DFT results

- CsMgBr3 (cesium magnesium bromide) (P63/mmc), (21-30) face, top layer a half-occupied layer of Br, then Br (out of CsBr), Cs (out of CsBr), a half-occupied layer of Br and 2 Mg, from the bulk band edges: r2SCAN+rVV10 surface ionization energy 6.78 eV
- CsAlSe2(110) surface (Ama2), 13.8 Å film: GGA-PBEsol surface electron affinity 2.68 eV
- Pt6AgAuB2 (P6/mmm): r²SCAN interband ε2 (0.5 eV) 33, interband ε2 (0.75 eV) 33, interband ε2 (1 eV) 37, interband ε2 (1.25 eV) 46, interband ε2 (1.5 eV) 26, interband ε2 (2 eV) 14
- PdCuSn (I4mm): r²SCAN field gradient Vzz (Pd) -4.13 ×10²¹ V/m², field gradient's asymmetry (Pd) 0.00, quadrupole coupling size (Pd) 65.9 MHz, highest NQR line (Pd) 19.8 MHz, field gradient Vzz (Cu) -0.88 ×10²¹ V/m², field gradient's asymmetry (Cu) 0.00